First-principles data

We ran r2SCAN on orthorhombic Ge3Rh3Sc2Zr in Amm2 and found that its unscreened Drude plasma frequency ħω_p is 3.79 eV, its lowest principal unscreened plasma frequency is 1.77 eV, its lowest bulk plasmon energy is 17.00 eV, its fraction of incident sunlight absorbed by an opaque specimen is 46 %, its visible transmittance T_vis at a film thickness of 10 nm is 26 % and its width of the energy range where the principal components of Re ε differ in sign is 0.43 eV.

When tetragonal Ge3Ir4NbY2 in P-4m2 is calculated with r2SCAN, the unscreened Drude plasma frequency ħω_p is 2.41 eV, the lowest principal unscreened plasma frequency is 1.59 eV, the lowest bulk plasmon energy is 17.83 eV, the fraction of incident sunlight absorbed by an opaque specimen is 52 %, the visible transmittance T_vis at a film thickness of 10 nm is 28 % and the width of the energy range where the principal components of Re ε differ in sign is 0.00 eV.

We ran r2SCAN on Sc3TaIr4 in I4/mmm and found that its unscreened Drude plasma frequency ħω_p is 5.43 eV, its lowest principal unscreened plasma frequency is 2.58 eV, its lowest bulk plasmon energy is 13.22 eV, its −Re(ε)/Im(ε) at a wavelength of 633 nm is 0.12, its fraction of incident sunlight absorbed by an opaque specimen is 41 % and its visible transmittance T_vis at a film thickness of 10 nm is 34 %.

We ran r2SCAN on Mg2PdCu in P4/mmm and found that its unscreened Drude plasma frequency ħω_p is 7.92 eV, its lowest principal unscreened plasma frequency is 7.77 eV, its lowest bulk plasmon energy is 8.00 eV, its −Re(ε)/Im(ε) at a wavelength of 633 nm is 1.7, its fraction of incident sunlight absorbed by an opaque specimen is 20 % and its visible transmittance T_vis at a film thickness of 10 nm is 40 %.